DFT results

1. Bi2Pb2RbCs in Imm2: r2SCAN shifted to the HSE06 gap + spin-orbit coupling calculated offset of the absorption onset above the band gap 0.35 eV, energy at which direct absorption first reaches 10 per micrometre 1.08 eV, 589 nm absorption coefficient due to k-conserving transitions 63 per μm, ideal solar cell efficiency η (thickness L = 0.5 μm, direct absorption) 9.9 %
2. Ir2CaSr7O12 in R32: r2SCAN shifted to the HSE06 gap calculated offset of the absorption onset above the band gap 0.05 eV, energy at which direct absorption first reaches 10 per micrometre 1.47 eV, 589 nm absorption coefficient due to k-conserving transitions 1.7 per μm, ideal solar cell efficiency η (thickness L = 0.5 μm, direct absorption) 20.8 %
3. CeSeF in P4/nmm: r2SCAN shifted to the HSE06 gap calculated offset of the absorption onset above the band gap 0.03 eV, energy at which direct absorption first reaches 10 per micrometre 3.59 eV, 589 nm absorption coefficient due to k-conserving transitions 2.5 per μm, ideal solar cell efficiency η (thickness L = 0.5 μm, direct absorption) 21.2 %
4. tetragonal thallium monoselenide: r2SCAN+rVV10 shifted to the HSE06 gap calculated offset of the absorption onset above the band gap 0.86 eV, energy at which direct absorption first reaches 10 per micrometre 1.89 eV, 589 nm absorption coefficient due to k-conserving transitions 12 per μm, ideal solar cell efficiency η (thickness L = 0.5 μm, direct absorption) 6.5 %
5. ThHo3Rb3Te8 in R-3m: r2SCAN+rVV10 shifted to the HSE06 gap (remark: 4f levels left out) calculated offset of the absorption onset above the band gap 0.67 eV, energy at which direct absorption first reaches 10 per micrometre 2.77 eV, 589 nm absorption coefficient due to k-conserving transitions 0.069 per μm, ideal solar cell efficiency η (thickness L = 0.5 μm, direct absorption) 10.1 %
6. LiAgCu2O2 in Ibam: r2SCAN shifted to the HSE06 gap calculated offset of the absorption onset above the band gap 0.09 eV, energy at which direct absorption first reaches 10 per micrometre 3.07 eV, 589 nm absorption coefficient due to k-conserving transitions 0.00 per μm, ideal solar cell efficiency η (thickness L = 0.5 μm, direct absorption) 16.8 %
7. SnPuNa2Cl8 in P2/m: r2SCAN+rVV10 shifted to the HSE06 gap calculated offset of the absorption onset above the band gap 0.01 eV, energy at which direct absorption first reaches 10 per micrometre 0.31 eV, 589 nm absorption coefficient due to k-conserving transitions 0.81 per μm, ideal solar cell efficiency η (thickness L = 0.5 μm, direct absorption) 0.3 %
8. CdHgO2 in R-3m: r2SCAN shifted to the HSE06 gap calculated offset of the absorption onset above the band gap 1.01 eV, energy at which direct absorption first reaches 10 per micrometre 3.99 eV, 589 nm absorption coefficient due to k-conserving transitions 0.16 per μm, ideal solar cell efficiency η (thickness L = 0.5 μm, direct absorption) 8.6 %